triclinic B₂CaH₈O₈ (P1̄, No. 2)
functional: r²SCAN+rVV10
theoretical layer band gap: 5.13 eV

orthorhombic BrO₂Pa (Cmcm, No. 63)
functional: HSE06
theoretical layer band gap: 4.05 eV

trigonal Cl₆HfV (P3̄1c, No. 163)
functional: r²SCAN+U+rVV10
theoretical layer band gap: 2.42 eV
theoretical layer least direct gap: 2.44 eV
theoretical layer band gap with spin-orbit coupling: 2.37 eV

monoclinic O₃PdS (P2₁/m, No. 11)
functional: HSE06
theoretical layer band gap: 3.23 eV

monoclinic Hf₂NbSe₆ (C2/m, No. 12)
functional: r²SCAN+rVV10
theoretical layer band gap: 0.00 eV

orthorhombic CrGaSe₃ (Cmc2₁, No. 36)
functional: HSE06
theoretical layer band gap: 1.73 eV

rhombohedral Br₂SeSr₂ (R3̄m, No. 166)
functional: HSE06
theoretical layer band gap: 4.45 eV

C4H8BF4LiO (P21/c)
functional: r²SCAN+rVV10
theoretical layer band gap: 6.35 eV
theoretical layer least direct gap: 6.36 eV

triclinic C₄H₁₃N₃NiO₆V₂ (P1̄, No. 2)
functional: HSE06
theoretical layer band gap: 3.17 eV

trigonal Br₆Li₂Se (P3̄1m, No. 162)
functional: HSE06
theoretical layer band gap: 3.37 eV

monoclinic I₂NbSe₂ (C2/m, No. 12)
functional: HSE06
theoretical layer band gap: 1.99 eV

monoclinic C₆H₁₂CaO₁₂Zn (C2/c, No. 15)
functional: HSE06
theoretical layer band gap: 6.36 eV

hexagonal S₂Ti (P6₃mc, No. 186)
functional: HSE06
theoretical layer band gap: 0.79 eV

Tl2IF5 (P-1)
functional: r²SCAN+rVV10
theoretical layer band gap: 3.07 eV
theoretical layer least direct gap: 3.16 eV
theoretical layer band gap with spin-orbit coupling: 3.00 eV

PdSe2 (P21/c)
functional: HSE06
theoretical layer band gap: 2.27 eV

LaHP2O7·3H2O (Aea2)
functional: HSE06
theoretical layer band gap: 6.93 eV

tetragonal F₄O₂RbTc (P4̄2₁m, No. 113)
functional: HSE06
theoretical layer band gap: 4.25 eV